monoclinic TaCaBa$_{2}$O$_{6}$ (space group C2/m) / DFT (r2SCAN) / states at the Fermi level 0.57 per eV per atom
monoclinic Au$_{3}$Ca$_{2}$Si (space group Cm) / DFT (r2SCAN) / states at the Fermi level 0.38 per eV per atom
orthorhombic Al$_{6}$Ru$_{5}$Mg (space group Immm) / DFT (r2SCAN) / states at the Fermi level 0.22 per eV per atom
tetragonal Ru$_{5}$Mo$_{2}$SiB$_{2}$ (space group P4/mbm) / DFT (r2SCAN) / states at the Fermi level 0.50 per eV per atom
orthorhombic NiY$_{4}$Te$_{3}$ (space group Cmmm) / r²SCAN+rVV10 / states at the Fermi level 0.47 per eV per atom
orthorhombic Pd$_{3}$Y$_{4}$Si (space group Pmm2) / DFT (r2SCAN) / states at the Fermi level 0.66 per eV per atom
tetragonal Sn$_{4}$Pd$_{3}$NiLa$_{2}$ (space group P$\bar{4}$m2) / DFT (r2SCAN) / states at the Fermi level 0.58 per eV per atom
MgPdSn (space group P-62m) / DFT (r2SCAN) / states at the Fermi level 0.28 per eV per atom
V3WIr6 (space group P21/m) / DFT (r2SCAN) / states at the Fermi level 0.62 per eV per atom
Ba3CaCu (space group Pm-3m) / DFT (r2SCAN) / states at the Fermi level 0.76 per eV per atom
monoclinic U$_{2}$AgTl$_{3}$S$_{6}$ (space group C2/m) / r²SCAN+rVV10 / states at the Fermi level 0.15 per eV per atom
monoclinic Ga$_{2}$Sc$_{4}$O (space group P2$_{1}$/m) / DFT (r2SCAN) / states at the Fermi level 0.31 per eV per atom
tetragonal AgZr$_{2}$HfN (space group P4/mmm) / DFT (r2SCAN) / states at the Fermi level 0.46 per eV per atom
orthorhombic RhMg$_{2}$ (space group Pnma) / DFT (r2SCAN) / states at the Fermi level 0.39 per eV per atom
V3Cr2 (space group I4/mmm) / DFT (r2SCAN) / states at the Fermi level 0.96 per eV per atom
tetragonal Al$_{2}$Pt$_{2}$Y (space group P4/nmm) / DFT (r2SCAN) / states at the Fermi level 0.58 per eV per atom